At the r2SCAN level, lithium chromium niobium oxide (Li2CrNbO4) (space group P6_3/mmc, No. 194) shows a unit cell volume of 145.6 Å³ and a number of formula units Z of 2.
According to SevenNet-l3i5 (machine-learned potential), cesium silver iodide (Cs3Ag2I) (space group P4/mmm, No. 123) has a unit cell volume (Z = 1) of 282.1 Å³.
At the r2SCAN level, Rb2TlHgF6 (space group Fm-3m) shows a unit cell volume (40 atoms) of 776.4 Å³ and a volume per atom of 19.41 Å³.
According to PBEsol, In4Al2AsPSb4 (space group C2, No. 5) has a unit cell volume of 715.9 Å³, a number of formula units Z of 2 and a volume per atom of 29.83 Å³.
At the r2SCAN level, rubidium lithium tungsten oxide (RbLiWO4) (space group Cc, No. 9) shows a unit cell volume of 520.0 Å³ and a number of atoms in the cell of 28.
At the BEEF-vdW level, Sr2CaBN3 (space group P4/mmm, No. 123) shows a unit cell volume of 119.6 Å³, a number of formula units Z of 1 and a volume per atom of 17.09 Å³.
According to SevenNet-l3i5 (machine-learned potential), Cu2CdGeTe4 (space group I-4, No. 82) has a unit cell volume (16 atoms) of 473.3 Å³ and a volume per atom of 29.58 Å³.
At the r2SCAN level, scandium selenide (Sc5Se6) (space group C2/m, No. 12) shows a unit cell volume of 481.1 Å³, a number of formula units Z of 2 and a volume per atom of 21.87 Å³.
According to PET-OMAD-S (machine-learned potential), magnesium yttrium gallium oxide (MgYGaO4) (space group Imma, No. 74) has a unit cell volume (28 atoms) of 336.0 Å³.
According to vdW-DF3-opt2, intermetallic ScCu2 (space group I4/mmm, No. 139) has a unit cell volume (Z = 2) of 89.22 Å³.
According to MS2, intermetallic AuAg (space group P-6m2, No. 187) has a unit cell volume (2 atoms) of 33.92 Å³ and a volume per atom of 16.96 Å³.
At the r2SCAN+rVV10 level, W2AlSi3 (space group P4mm) shows a unit cell volume (6 atoms) of 82.50 Å³.
At the PBEsol level, barium gallium silicide (BaGaSi) (space group Pmmm, No. 47) shows a unit cell volume of 154.8 Å³, a number of atoms in the cell of 6 and a volume per atom of 25.79 Å³.
According to PET-OMat-S (machine-learned potential), SnPbGe2Si20 (space group P1) has a unit cell volume of 525.1 Å³, a number of formula units Z of 1 and a volume per atom of 21.88 Å³.
According to r2SCAN+D3(BJ), Hf2SnSSe5 (space group P3m1, No. 156) has a unit cell volume (Z = 1) of 226.2 Å³ and a volume per atom of 25.14 Å³.
At the AM05 level, Sc2GeSe (space group R-3m) shows a unit cell volume (hexagonal axes, 12 atoms) of 241.3 Å³.
According to PBE+D3(BJ), NbSe2Br2 (space group P-1, No. 2) has a unit cell volume (10 atoms) of 253.4 Å³.
At the HSE06+D3(BJ) level, AlGa3Se4F4 (space group P3m1) shows a unit cell volume of 252.7 Å³ and a number of atoms in the cell of 12.
According to r2SCAN, Cu3(PO4)2 (space group P21/c) has a unit cell volume of 273.3 Å³ and a number of formula units Z of 2.
At the r2SCAN level, tetragonal trizinc diphosphide shows a unit cell volume (40 atoms) of 731.6 Å³.
At the BEEF-vdW level, Ba2BiInSe5 (space group Cmc21) shows a unit cell volume of 1160 Å³ and a number of atoms in the cell of 36.
According to MS0, scandium zinc oxide (Sc3ZnO) (space group Pm-3m, No. 221) has a unit cell volume of 83.45 Å³ and a number of formula units Z of 1.
According to vdW-DF2, intermetallic VPdAl2 (space group P4/mmm, No. 123) has a unit cell volume (Z = 1) of 60.67 Å³ and a volume per atom of 15.17 Å³.
According to r2SCAN+rVV10, Hf2B3 (space group R-3m) has a unit cell volume (hexagonal axes) of 333.6 Å³ and a number of atoms in the cell of 30.